First-principles data

| Crystal | Functional | Remark | Result | expt. |
|---|---|---|---|---|
| Ni3Ge(100)/PtS2(0001) contact | r2SCAN+rVV10 with HSE06 band edges | this method failed a lab check: a barrier's change between two metals on one substrate | barrier height ΦBn 0.605 eV; barrier height ΦBp 0.595 eV | - |
| single-layer SnS2/TaS2 | r2SCAN+rVV10 with HSE06 band edges | this method failed a lab check: a barrier's change between two contacts, against spectra | barrier height ΦBn 1.09 eV; barrier height ΦBp 1.37 eV | - |
| Yb3Si5 on InGaP2(110) | r2SCAN with HSE06 band edges | this method failed a lab check: a barrier's change between two contacts on one III–V crystal; this method failed a lab check: a barrier's change between two nitrides or other such compounds on Si or Ge | barrier height ΦBn 0.72 eV; barrier height ΦBp 1.02 eV | - |
| Si(110)–Yb interface | r2SCAN with HSE06 band edges | - | barrier height ΦBn 0.45 eV; barrier height ΦBp 0.67 eV | Yb on Si (amorphous, a-Si:H): Schottky barrier for holes = 0.98 eV (film, hydrogenated amorphous Si, p-type, no intentional insulating layer, dark I-V) |
| NiS(11-20)/ZnCN2(110) contact | r2SCAN+rVV10 with HSE06 band edges | this method failed a lab check: a barrier's change between two metals on one substrate | barrier height ΦBn 3.35 eV; barrier height ΦBp 1.57 eV | - |
| Pa(110)/LiO(0001) contact | r2SCAN+rVV10 with HSE06 band edges | this method failed a lab check: a barrier's change between two metals on one substrate | barrier height ΦBn 3.55 eV; barrier height ΦBp 0.81 eV | - |
| AlGaN2(000-1)–TiCr2 interface | r2SCAN with HSE06 band edges | this method failed its lab check | barrier height ΦBn 1.10 eV; barrier height ΦBp 3.08 eV | - |
| Hf3Si2 on O-terminated diamond(111) | r2SCAN with HSE06 band edges | this method failed its lab check | barrier height ΦBn 3.32 eV; barrier height ΦBp 1.98 eV | - |
| a-Hf0.7In0.3O1.85/GaN insulator-semiconductor interface | r2SCAN with hybrid band edges | a learned potential made the glass; this method failed a lab check: barrier for electrons | electron barrier height 0.535 eV | - |
| β-Ga2O3(100)–WIr3 interface | r2SCAN with HSE06 band edges | this method failed its lab check | barrier height ΦBn 0.57 eV; barrier height ΦBp 3.62 eV | - |
| 4H-SiC(0001)–Co2Si interface | r2SCAN with HSE06 band edges | this method failed its lab check | barrier height ΦBn 1.55 eV; barrier height ΦBp 1.58 eV | - |
| Zr5Te6(10-11)/Ba2ZrO4(001) contact | r2SCAN+rVV10 with HSE06 band edges | this method failed a lab check: a barrier's change between two metals on one substrate | barrier height ΦBn 2.02 eV; barrier height ΦBp 2.59 eV | - |
| Mo(110)/YCuO2(10-10) contact | r2SCAN+rVV10 with HSE06 band edges | this method failed a lab check: a barrier's change between two metals on one substrate | barrier height ΦBn 1.54 eV; barrier height ΦBp 2.39 eV | - |
| Nb4O5(101)/GeS2(001) contact | r2SCAN+rVV10 with HSE06 band edges | this method failed a lab check: a barrier's change between two metals on one substrate | barrier height ΦBn 1.42 eV; barrier height ΦBp 2.04 eV | - |
| BaNb4O6(001)/LaSF(001) contact | r2SCAN+rVV10 with HSE06 band edges | this method failed a lab check: a barrier's change between two metals on one substrate | barrier height ΦBn -0.29 eV; barrier height ΦBp 2.64 eV | - |
| Ir(100)/La2Sn2O7(100) contact | r2SCAN+rVV10 with HSE06 band edges | this method failed a lab check: a barrier's change between two metals on one substrate | barrier height ΦBn 0.653 eV; barrier height ΦBp 3.79 eV | - |
| monolayer ZrS3 on TiSe2 | r2SCAN+rVV10 with HSE06 band edges | this method failed a lab check: a barrier's change between two contacts, against spectra | barrier height ΦBn 0.789 eV; barrier height ΦBp 1.235 eV | - |
| NiAl(111)/K2PdCl4(100) contact | r2SCAN+rVV10 with HSE06 band edges | this method failed a lab check: a barrier's change between two metals on one substrate | barrier height ΦBn 0.935 eV; barrier height ΦBp 2.11 eV | - |
| P6322 Ni3N(0001) on P21/m In6S7(001) | r2SCAN+rVV10 with HSE06 band edges | this method failed a lab check: a barrier's change between two metals on one substrate | barrier height ΦBn -0.0961 eV; barrier height ΦBp 0.801 eV | - |
| H-terminated diamond(100)–Ta2AlC interface | r2SCAN with HSE06 band edges | this method failed its lab check | barrier height ΦBn 4.94 eV; barrier height ΦBp 0.36 eV | - |
| Pnma TiSi(210) on Pnma Ca2Sn(100) | r2SCAN+rVV10 with HSE06 band edges | this method failed a lab check: a barrier's change between two metals on one substrate | barrier height ΦBn 0.43 eV; barrier height ΦBp -0.05 eV | - |
| TiW(110) [bcc (110)]/Ba3V2O8(01-12) contact | r2SCAN+rVV10 with HSE06 band edges | this method failed a lab check: a barrier's change between two metals on one substrate | barrier height ΦBn 0.58 eV; barrier height ΦBp 4.77 eV | - |
| Pm-3m ScAl3(110) on F-43m GaAs(110) | r2SCAN+rVV10 with HSE06 band edges | this method failed a lab check: a barrier's change between two metals on one substrate | barrier height ΦBn 0.95 eV; barrier height ΦBp 0.36 eV | - |
| AlGaN2(000-1)–WC interface | r2SCAN with HSE06 band edges | this method failed its lab check | barrier height ΦBn 1.47 eV; barrier height ΦBp 2.71 eV | - |
| NiAl(110)–ZrO2(001) (tetragonal zirconia structure) interface | r2SCAN+rVV10 with HSE06 band edges | - | barrier height ΦBn 1.03 eV | - |
| YNi2(110)/As2Te3(001) contact | r2SCAN+rVV10 with HSE06 band edges | this method failed a lab check: a barrier's change between two metals on one substrate | barrier height ΦBn 0.07 eV; barrier height ΦBp 0.60 eV | - |
| Yb3Ge5 on SiGe(001) | r2SCAN with HSE06 band edges | - | barrier height ΦBn 0.41 eV; barrier height ΦBp 0.63 eV | - |
| In2AsP(001)–Ta interface | r2SCAN with HSE06 band edges | this method failed a lab check: a barrier's change between two contacts on one III–V crystal; this method failed a lab check: a barrier's change between two nitrides or other such compounds on Si or Ge | barrier height ΦBn 0.07 eV; barrier height ΦBp 0.68 eV | - |
| a-Tb2O3/4H-SiC insulator-semiconductor interface | r2SCAN with hybrid band edges | a learned potential made the glass; this method failed a lab check: barrier for electrons; 4f levels left out | electron barrier height -0.404 eV | - |
| diamond(111)–YC2 interface | r2SCAN with HSE06 band edges | this method failed its lab check | barrier height ΦBn 4.15 eV; barrier height ΦBp 1.15 eV | - |
| TiAl(110)/BaSrTi2O6(110) [perovskite (100)] contact | r2SCAN+rVV10 with HSE06 band edges | this method failed a lab check: a barrier's change between two metals on one substrate | barrier height ΦBn 0.163 eV; barrier height ΦBp 3.14 eV | - |
| Fe(110)/SiC(110) [F-43m] contact | r2SCAN+rVV10 with HSE06 band edges | this method failed a lab check: a barrier's change between two metals on one substrate | barrier height ΦBn 0.49 eV; barrier height ΦBp 1.73 eV | - |